Simulation summary

When scandium indium aluminum nitride (Sc2In2Al3N7) (space group Cm, #8) is calculated with GGA-PBEsol, the volume of the conventional unit cell is 293.3 Å³ and the number of formula units Z is 2.
We ran SevenNet-l3i5 (machine-learned potential) on vanadium disulfide (space group P42/mnm, #136) and found that its unit cell volume (6 atoms) is 103.5 Å³ and its volume per atom is 17.25 Å³.
We ran r²SCAN on murdochite-type Mg6MnO8 and found that its unit cell volume (60 atoms) is 585.0 Å³.
We ran r2SCAN+rVV10 on Er2SiAt2 (space group P-3m1) and found that its unit cell volume is 163.9 Å³, its number of atoms in the cell is 5 and its volume per atom is 32.79 Å³.
When ZnSnSi2O7 (space group C2, #5) is calculated with GGA-PBEsol, the unit cell volume is 249.1 Å³ and the number of formula units Z is 2.
We ran r²SCAN on Sr2BN2Br (space group R-3m, #166) and found that its volume of the unit cell (hexagonal axes) is 391.1 Å³ and its number of formula units Z is 3.
We ran GGA-PBEsol on rocksalt chromium monocarbide and found that its unit cell volume is 65.81 Å³ and its number of atoms in the cell is 8.
When zirconium ruthenium iron silicide (ZrRuFeSi) (space group F-43m, #216) is calculated with r²SCAN, the unit cell volume (16 atoms) is 221.7 Å³.
When PdRh3Ni4As2P2 (space group Amm2, #38) is calculated with SevenNet-l3i5 (machine-learned potential), the volume of the unit cell (Z = 2) is 310.8 Å³.
We ran GGA-PBE on the Li-La-Al compound Li8LaAl4 (space group I4/mmm, #139) and found that its unit-cell volume is 490.4 Å³ and its number of atoms in the cell is 26.
We ran r2SCAN+rVV10 on radium titanium oxide (RaTiO3) (space group P63/mmc, #194) and found that its unit cell volume (Z = 6) is 409.2 Å³.
We ran r²SCAN on the Li-Pt-Zn compound LiPt2Zn (space group I4/mmm, #139) and found that its cell volume V is 109.2 Å³ and its number of atoms in the cell is 8.
We ran MACE-MPA-0 (machine-learned potential) on gold carbide (Au3C) (space group R-3m, #166) and found that its volume of the unit cell (hexagonal axes, 12 atoms) is 229.6 Å³.
We ran r2SCAN+U on C2/c clinoferrosilite (ferrous metasilicate) and found that its cell volume (Z = 8) is 446.4 Å³ and its volume per atom is 11.16 Å³.
We ran r²SCAN on barium indium nitride (Ba6In2N) (space group Fm-3m, #225) and found that its volume of the conventional unit cell is 1450 Å³ and its number of formula units Z is 4.
When Zr6Zn2AlIn3 (space group I4mm) is calculated with PET-OMAD-S (machine-learned potential), the unit-cell volume (24 atoms) is 471.5 Å³.
When thorium copper antimonide (Th3Cu3Sb4) (space group I-43d, #220) is calculated with r²SCAN, the cell volume V (40 atoms) is 929.2 Å³.
When scandium silver fluoride (ScAgF4) (space group P4/mmm, #123) is calculated with BLYP, the conventional cell volume is 80.82 Å³, the number of formula units Z is 1 and the volume per atom is 13.47 Å³.
We ran SevenNet-0 (machine-learned potential) on In (space group Fm-3m) and found that its unit cell volume is 110.6 Å³ and its number of atoms in the cell is 4.
We ran GGA-PBE on tantalum diarsenide (space group C2/m, #12) and found that its volume of the conventional unit cell (12 atoms) is 220.0 Å³.
When iron hafnium nitride (Fe2HfN2) (space group P-3m1, #164) is calculated with r²SCAN, the cell volume (5 atoms) is 56.75 Å³.
We ran r2SCAN+D3(BJ)-ATM on YPS (space group P4/nmm) and found that its cell volume (Z = 2) is 115.0 Å³.
When LaIr3Ga2 (space group P6/mmm) is calculated with r²SCAN, the unit cell volume (Z = 1) is 106.0 Å³ and the volume per atom is 17.66 Å³.
We ran HSE on rubidium lithium lanthanum hydride (Rb2LiLaH6) (space group Fm-3m, #225) and found that its unit cell volume (Z = 4) is 738.4 Å³.
We ran r²SCAN on ordered Zr0.5Ti0.5O2 (space group P1, #1) and found that its cell volume (24 atoms) is 263.5 Å³.
When gadolinium hafnium niobium oxide (GdHf6NbO16) (space group P1, #1) is calculated with r²SCAN, the cell volume V is 276.5 Å³ and the number of formula units Z is 1.
We ran vdW-DF-cx on the Pt-Au compound Pt4Au5 (space group I4/mmm, #139) and found that its conventional cell volume (Z = 2) is 292.1 Å³.
When the Nb-Pd compound NbPd3 (space group P63/mmc, #194) is calculated with r²SCAN, the unit cell volume is 122.4 Å³, the number of formula units Z is 2 and the volume per atom is 15.30 Å³.
We ran r²SCAN on the Ag-Rh-Zn compound Ag2Rh3Zn (space group P4/mmm, #123) and found that its unit-cell volume (Z = 1) is 89.18 Å³ and its volume per atom is 14.86 Å³.
When VNbCN (space group P3m1) is calculated with PET-OMat-S (machine-learned potential), the unit-cell volume (4 atoms) is 40.04 Å³ and the volume per atom is 10.01 Å³.
We ran PET-OMAD-S (machine-learned potential) on lead tin sulfide (Pb2SnS3) (space group Immm, #71) and found that its cell volume V (Z = 2) is 300.1 Å³.
When the Ca-Pd-Au-Al compound Ca2PdAu3Al2 (space group P3m1, #156) is calculated with r²SCAN, the cell volume V is 164.4 Å³ and the number of formula units Z is 1.